DFT results

DD-r²SCANH gives CdMg2S2Se [Cm, No. 8] a calculated energy band gap of 3.21 eV.

r2SCAN gives CaNi6Zn6 [Immm, No. 71] a ΔEf of -0.23 eV atom⁻¹.

PBEsol gives wurtzite CdTe a compression modulus of 42 GPa. In the lab, CdTe (cubic ZnS type, F-43m) shows a bulk modulus of 42 GPa (mean cation polyhedral modulus, equals crystal's by symmetry).

r²SCAN and r²SCAN+rVV10 predicts that Ba2BiAlS5 [Cmc21] has an electronic contribution to the dielectric constant of 5.80, an ε_ionic of 13.0, an index of refraction of 2.41, a birefringence of 0.220, a below-bandgap Fresnel reflectance of 0.171 and an electronic polarizability of 35.1 Å³ per formula unit.

r²SCAN+rVV10 shifted to the HSE06 gap gives HgAs [R-3m, No. 166] an ordinary-ray index of refraction at a wavelength of 589 nm of 4.90 and a refractive index at 589 nm for light polarized along c of 5.46.

r2SCAN gives Sr2Pd3GaAl4 [P-4m2, No. 115] a Sr 4d projected DOS at the Fermi level (states/eV per Sr atom) of 0.66, a Pd 4d projected DOS at the Fermi level (states/eV per Pd atom) of 0.24, a Ga 4s projected DOS at the Fermi level (states/eV per Ga atom) of 0.037, a Ga 4p projected DOS at the Fermi level (states/eV per Ga atom) of 0.37 and an Al 3p projected DOS at the Fermi level (states/eV per Al atom) of 0.66.

r2SCAN gives O_i in ScTi2Rh2 [I4/mmm, No. 139] an O–host binding energy for a single guest atom of 4.35 eV, a lattice volume expansion due to a single oxygen interstitial of -6.9 Å^3 and a change in total magnetic moment of the cell on adding one O atom of 0.00 Bohr magnetons.

MACE-MPA-0 (machine-learned potential) predicts that BaSr4N2Se2 [C2/m, No. 12] has a lowest Γ-point phonon frequency excluding acoustic modes (imaginary reported as negative) of 22.64 1/cm.